Q: What does PBEsol give for SnGe₆Se₅Te₂ (space group No. 44)?
A: The conventional cell volume (Z = 2) is 670.2 Å³.